Simulation summary

LaCuPI (space group R-3m); r2SCAN+rVV10 shifted to the HSE06 gap; theoretical absorption threshold measured from the band-gap energy: 0.38 eV; direct optical absorption onset E$_{onset}$ at 10 μm⁻¹: 2.19 eV; direct-transition absorption coefficient α(589 nm): 4.8 per μm; ideal solar cell efficiency for a 0.5 μm thick absorber with direct absorption only: 19.9 %
Ta$_{6}$SnSb (space group Pm$\bar{3}$, no. 200); r²SCAN; reflectivity at 450 nm: 52 %; reflectivity at 550 nm: 52 %; reflectivity at 633 nm: 56 %; reflectivity at 650 nm: 57 %